Computed values

We ran DFT (LDA) on BiBaKI6 [P312] and found that its theoretical band gap is 2.6 eV. When PtIrZr2 [Pmc21] is calculated with DFT-r2SCAN, the theoretical band gap is 0.0 eV. When Ru5WSc2B2 [P4/mbm] is calculated with DFT-r2SCAN, the theoretical band gap is 0.0 eV. When CuAuCs4As2 [C2/m] (at 8 GPa) is calculated with DD-r²SCANH, the theoretical band gap is 1.3 eV. We ran DFT-HSE06 on BiSb3Se6 [P21/m] and found that its theoretical band gap is 0.8 eV. When Hg3Br5F [P-1] is calculated with r²SCAN+rVV10, the theoretical band gap is 2.2 eV. We ran DFT-r2SCAN on Al5NbTi2 [I4/mmm] and found that its theoretical band gap is 0.0 eV. When Ba4LaO(BO3)3 [Cm] is calculated with DFT-HSE06, the theoretical band gap is 5.4 eV. When TiO2(B) [C2/m] is calculated with r²SCAN+rVV10, the theoretical band gap is 3.2 eV. When it is measured, the band gap is 3.0 eV (TiO2 (B), n-type). When ScMnN2 [C2/m] is calculated with DFT-HSE06, the theoretical band gap is 1.6 eV. When SnCa8GeP2 [I4/mmm] (at 1 GPa) is calculated with MS-PBEl, the theoretical band gap is 0.0 eV. We ran DFT-PBEsol on Mg3Hf2N4 [R-3m] and found that its theoretical band gap is 0.0 eV. We ran DFT-PBEsol on Ni3Pd3Fe2 [Pm] ((001) in-plane biaxial strain of +1.5%) and found that its theoretical band gap is 0.0 eV. When Sr3AsN [Imma] is calculated with r²SCAN+rVV10, the theoretical band gap is 1.0 eV. When Ga4In2AsN3Sb2 [P1] is calculated with HSE12, the theoretical band gap is 0.0 eV. We ran DFT-r2SCAN on Lu2AsBi [R-3m] (-1.2% biaxial strain in the (0001) plane) and found that its theoretical band gap is 0.0 eV.